Formula	Space group	System	Functional	Remark	Result
orthorhombic Ag2O3	#43	thulium replacing silver	DFT-HSE06	further charges may be stable; 4f levels left out	charge-state transition level (+2/0) referenced to the VBM 0.94 eV; charge-state transition level (+2/0) under the CBM 0.81 eV
orthorhombic Al3BP3As	#25	-	DFT-r2SCAN	-	ΔHf -0.45 eV atom⁻¹
amorphous La20Al20O60 (at.%)	-	germanium replacing lanthanum, arithmetic mean over sites	DFT-HSE06	this method missed its lab check; a learned potential made the glass	vertical level position in the gap measured from EV, charge change 0 to +1 0.92 eV; vertical charge transition level below the CBM, charge 0 to +1 4.34 eV; vertical level position in the gap measured from EV, charge change 0 to -1 4.27 eV; vertical charge transition level below the CBM, charge 0 to -1 1.00 eV; vertical level position in the gap measured from EV, charge change -1 to 0 0.66 eV; vertical charge transition level below the CBM, charge -1 to 0 4.60 eV
orthorhombic Sr3Ag2Ga9	#71	-	DFT-r2SCAN	-	n(Ag 4d) per atom summed over filled states 9.8; occupied Ag 4d band center relative to the Fermi level -5.25 eV; n(Ga 4s) per atom summed over filled states 1.2; occupied Ga 4s band center relative to the Fermi level -6.44 eV; n(Ga 4p) per atom summed over filled states 2.4; occupied Ga 4p band center relative to the Fermi level -2.95 eV